DFT results

According to SevenNet-l3i5 (machine-learned potential), VGaLiS4 (space group Imma, no. 74) has a cell volume (28 atoms) of 524.6 Å³. According to r²SCAN+U, FeSbO4 (space group P2_1/c, no. 14) has a cell volume of 133.6 Å³ and a number of formula units Z of 2. According to LDA, Nb2VMn (space group Fm-3m) has a cell volume of 226.2 Å³, a number of atoms in the cell of 16 and a volume per atom of 14.14 Å³. At the PBEsol level, Lu2O2Se (space group P-3m1) shows a cell volume (Z = 1) of 79.40 Å³. At the PBEsol level, PtSbTe (space group P213) shows a cell volume (12 atoms) of 280.2 Å³. At the r²SCAN+D4 level, α-Cr shows a cell volume (2 atoms) of 25.62 Å³. According to revTPSS, hexagonal perovskite MgCsCl3 has a cell volume (10 atoms) of 292.9 Å³. At the r2SCAN level, ZnSrBaSeO6 (space group F-43m, no. 216) shows a cell volume (Z = 4) of 487.4 Å³ and a volume per atom of 12.18 Å³. At the vdW-DF2 level, Sc2AsPS8 (space group P1, no. 1) shows a cell volume (12 atoms) of 293.8 Å³. According to r2SCAN, zincblende SiGe has a cell volume of 170.5 Å³, a number of formula units Z of 4 and a volume per atom of 21.31 Å³. According to HSE06, Ba3PdV4P8O32 (space group P1, no. 1) has a cell volume (48 atoms) of 671.0 Å³. At the r2SCAN level, KRbS (space group P4_2/mmc, no. 131) shows a cell volume (6 atoms) of 220.0 Å³. At the PBE level, PbZrBa2O6 (space group P4/mmm, no. 123) shows a cell volume (10 atoms) of 157.7 Å³. At the r2SCAN level, Zr4Si7 (space group P-4m2, no. 115) shows a cell volume of 372.2 Å³ and a number of atoms in the cell of 22. According to HISS+SOC, Mg2La2Ag2SiGe3 (space group C2) has a cell volume of 422.8 Å³, a number of formula units Z of 2 and a volume per atom of 21.14 Å³. According to r²SCAN+U, SrCo(AsO4)(OH) (space group P212121) has a cell volume of 425.2 Å³ and a number of formula units Z of 4.